Computed values

With r2SCAN+rVV10, we obtain for Rb2NaTlAs2 in Ibam an abs(CQ) for As of 146 MHz and a frequency of the uppermost As NQR line of 73.1 MHz. With r²SCAN, we obtain for tetragonal Cu2TiSi2 in I4/mmm an abs(CQ) for Cu of 3.94 MHz, a frequency of the uppermost Cu NQR line of 1.97 MHz, a principal EFG component Vzz at the Si site of -0.08 ×10²¹ V/m² and an EFG asymmetry parameter η at the Si site of 0.00. With r²SCAN, we obtain for tetragonal InNb3Ti4 in P4/mmm an abs(CQ) for In of 6.24 MHz and a frequency of the uppermost In NQR line of 1.04 MHz. Calculations on monoclinic GaNi4Nb in C2/m with r²SCAN yield an abs(CQ) for Ga of 17.5 MHz and a frequency of the uppermost Ga NQR line of 8.89 MHz. Calculations on Ni-struvite (NH4NiPO4·6H2O) with r2SCAN+U+rVV10 yield an abs(CQ) for Ni of 10.0 MHz, a frequency of the uppermost Ni NQR line of 5.01 MHz, a principal EFG component Vzz at the P site of 0.25 ×10²¹ V/m² and an EFG asymmetry parameter η at the P site of 0.03. Calculations on Na(NH3)2Br in C2/c with r2SCAN+rVV10 yield an abs(CQ) for N of 3.74 MHz, a frequency of the uppermost N NQR line of 2.85 MHz, a principal EFG component Vzz at the Br site of 1.16 ×10²¹ V/m², an EFG asymmetry parameter η at the Br site of 0.36, an abs(CQ) for Br of 8.69 MHz and a frequency of the uppermost Br NQR line of 4.44 MHz. Calculations on Sr3Cr(BO3)3 in R-3 with r2SCAN+U yield an abs(CQ) for B of 2.70 MHz and a frequency of the uppermost B NQR line of 1.36 MHz. Calculations on monoclinic Ni3Ca2Ba2C5 in C2/m with r²SCAN yield an abs(CQ) for Ca of 3.84 MHz and a frequency of the uppermost Ca NQR line of 0.775 MHz. With r²SCAN, we obtain for rhombohedral VCr3Na3Se8 in R-3m an abs(CQ) for Cr of 1.05 MHz, a frequency of the uppermost Cr NQR line of 0.545 MHz, a principal EFG component Vzz at the V site of 5.05 ×10²¹ V/m², an EFG asymmetry parameter η at the V site of 0.00, an abs(CQ) for V of 6.35 MHz and a frequency of the uppermost V NQR line of 1.36 MHz. With r2SCAN+rVV10, we obtain for rhombohedral BiLa2S in R-3m an abs(CQ) for Bi of 31.5 MHz, a frequency of the uppermost Bi NQR line of 5.25 MHz, a principal EFG component Vzz at the S site of -1.21 ×10²¹ V/m², an EFG asymmetry parameter η at the S site of 0.00, an abs(CQ) for S of 2.03 MHz and a frequency of the uppermost S NQR line of 1.02 MHz. With r²SCAN, we obtain for c-Zr3N4 in I-43d an abs(CQ) for N of 0.410 MHz and a frequency of the uppermost N NQR line of 0.307 MHz. With r2SCAN+rVV10, we obtain for Rb2NbCl6 in Fm-3m an abs(CQ) for Nb of 111 MHz, a frequency of the uppermost Nb NQR line of 18.4 MHz, a principal EFG component Vzz at the Cl site of 6.52 ×10²¹ V/m², an EFG asymmetry parameter η at the Cl site of 0.47, an abs(CQ) for Cl of 12.9 MHz and a frequency of the uppermost Cl NQR line of 6.67 MHz. With r2SCAN+rVV10, we obtain for monoclinic Ba3GeN in C2/m an abs(CQ) for N of 0.390 MHz and a frequency of the uppermost N NQR line of 0.368 MHz. Calculations on tetragonal Ru5CoHf2B2 in P4/mbm with r²SCAN yield an abs(CQ) for Co of 18.9 MHz, a frequency of the uppermost Co NQR line of 4.04 MHz, a principal EFG component Vzz at the B site of 0.17 ×10²¹ V/m², an EFG asymmetry parameter η at the B site of 0.18, an abs(CQ) for B of 0.168 MHz and a frequency of the uppermost B NQR line of 0.085 MHz. Calculations on rhombohedral Ga3MnNb2 in R-3m with r²SCAN yield an abs(CQ) for Mn of 7.52 MHz, a frequency of the uppermost Mn NQR line of 2.24 MHz, a principal EFG component Vzz at the Ga site of -7.27 ×10²¹ V/m², an EFG asymmetry parameter η at the Ga site of 0.33, an abs(CQ) for Ga of 30.0 MHz and a frequency of the uppermost Ga NQR line of 15.3 MHz. Calculations on hexagonal Sn3Pd2Ti3 in P-62m with r²SCAN yield an abs(CQ) for Pd of 29.0 MHz, a frequency of the uppermost Pd NQR line of 8.64 MHz, a principal EFG component Vzz at the Sn site of -14.6 ×10²¹ V/m² and an EFG asymmetry parameter η at the Sn site of 0.11. Calculations on Co5Zn2GeB2 in P4/mbm with r²SCAN yield an abs(CQ) for Ge of 35.9 MHz, a frequency of the uppermost Ge NQR line of 5.98 MHz, a principal EFG component Vzz at the B site of 0.34 ×10²¹ V/m², an EFG asymmetry parameter η at the B site of 0.90, an abs(CQ) for B of 0.332 MHz and a frequency of the uppermost B NQR line of 0.187 MHz. With r²SCAN, we obtain for NaGeSbO5 in C2/c an abs(CQ) for Ge of 11.4 MHz, a frequency of the uppermost Ge NQR line of 1.88 MHz, a principal EFG component Vzz at the Sb site of -7.53 ×10²¹ V/m², an EFG asymmetry parameter η at the Sb site of 0.56, an abs(CQ) for Sb of 98.8 MHz and a frequency of the uppermost Sb NQR line of 28.1 MHz. With r²SCAN, we obtain for tetragonal CuMnYGe2 in I-4m2 an abs(CQ) for Ge of 33.7 MHz and a frequency of the uppermost Ge NQR line of 5.13 MHz. With r²SCAN, we obtain for monoclinic MgBaB2O5 in C2 an abs(CQ) for Mg of 18.5 MHz, a frequency of the uppermost Mg NQR line of 5.53 MHz, a principal EFG component Vzz at the B site of 2.66 ×10²¹ V/m², an EFG asymmetry parameter η at the B site of 0.44, an abs(CQ) for B of 2.61 MHz and a frequency of the uppermost B NQR line of 1.35 MHz. With r²SCAN, we obtain for La2CuN2F2 in I4/mmm an abs(CQ) for Cu of 32.9 MHz, a frequency of the uppermost Cu NQR line of 16.4 MHz, a principal EFG component Vzz at the N site of 6.42 ×10²¹ V/m², an EFG asymmetry parameter η at the N site of 0.43, an abs(CQ) for N of 3.17 MHz and a frequency of the uppermost N NQR line of 2.72 MHz. With r²SCAN, we obtain for hexagonal Co3Mg2P in P6_3/mmc an abs(CQ) for Co of 21.9 MHz, a frequency of the uppermost Co NQR line of 4.54 MHz, a principal EFG component Vzz at the P site of -2.73 ×10²¹ V/m² and an EFG asymmetry parameter η at the P site of 0.00. With r2SCAN+U+rVV10, we obtain for CsCrGe2Cl8 in P-3 an abs(CQ) for Cr of 0.452 MHz, a frequency of the uppermost Cr NQR line of 0.226 MHz, a principal EFG component Vzz at the Ge site of -15.5 ×10²¹ V/m², an EFG asymmetry parameter η at the Ge site of 0.00, an abs(CQ) for Ge of 73.7 MHz and a frequency of the uppermost Ge NQR line of 12.3 MHz. Calculations on NiFe2I6Br2 in P-3 with r2SCAN+U+rVV10 yield an abs(CQ) for Br of 158 MHz and a frequency of the uppermost Br NQR line of 78.9 MHz.